{"compound": "WC-type VN", "method": "PBEsol", "D_calc [g/cm^3]": 6.47, "energy relative to the most stable decomposition products [meV atom⁻¹]": -197, "electronic density of states at the Fermi level N(EF) [per eV per atom]": 0.14, "experiment": "VN (cubic, Fm-3m): density 6.11 g/cm³"}
{"compound": "orthorhombic MgMoTeO6", "space_group": "P2_12_12, orthorhombic", "system": "native oxygen interstitial", "method": "r2SCAN+rVV10 with HSE06 band edges", "number of unpaired spins in charge state +2": 0.00, "number of unpaired spins in charge state +1": 1, "number of unpaired spins in charge state 0": 0.00, "number of unpaired spins in charge state -2": 0.00}
{"compound": "B1 LiCl", "method": "r2SCAN+rVV10", "net spin moment [μ_B/atom]": 0.00}
{"compound": "rhombohedral LiSbF6", "space_group": "R-3, rhombohedral", "method": "HSE06", "computed smallest direct gap [eV]": 7.76}
{"compound": "cubic HfNiGe", "space_group": "F-43m, cubic", "method": "vdW-DF3-opt2", "average electron effective mass [mₑ]": 0.63}
{"compound": "hexagonal Th2N2Se", "space_group": "P6_3/mmc, hexagonal", "method": "r²SCAN", "electron effective mass in the ab plane [mₑ]": 0.58, "c-axis electron effective mass [mₑ]": 0.71}
{"compound": "monoclinic Ba2Mn5Ge4", "space_group": "C2/m, monoclinic", "method": "r²SCAN", "Ba 5d partial density of states at the Fermi level per eV per Ba atom": 0.19, "Mn 3d partial density of states at the Fermi level per eV per Mn atom": 0.38, "Ge 4s partial density of states at the Fermi level per eV per Ge atom": 0.013, "Ge 4p partial density of states at the Fermi level per eV per Ge atom": 0.33}
{"compound": "Sr3Al2HfO9", "space_group": "P-3m1", "method": "r²SCAN", "electric field gradient Vzz at Al [×10²¹ V/m²]": 0.16, "electric field gradient asymmetry η at the aluminum nucleus": 0.00, "Al quadrupolar coupling magnitude [MHz]": 0.559, "highest Al NQR frequency [MHz]": 0.168, "electric field gradient Vzz at Hf [×10²¹ V/m²]": -5.31, "electric field gradient asymmetry η at the hafnium nucleus": 0.00}
{"compound": "cubic NpRh3H", "space_group": "Pm-3m, cubic", "method": "r²SCAN", "computed band gap Eg [eV]": 0.00}
{"compound": "tetragonal MgAg9In2", "space_group": "P4/mmm, tetragonal", "method": "r²SCAN", "atomic volume [Å³/atom]": 18.1}
{"compound": "CuScS2", "space_group": "P3m1", "method": "PBEsol", "shear modulus [GPa]": 41, "modulus of elasticity in tension [GPa]": 108}
{"compound": "LaAuOSe", "space_group": "P21", "method": "HSE06", "computed smallest direct gap [eV]": 2.14}